Simulation summary

(001)-oriented Lu2V2O7 surface [C2/m], slab: large by the study of adsorption in HSE06+D4 (starting from r2SCAN's structures) => OH adsorption energy (HSE06+D4) -1.45 eV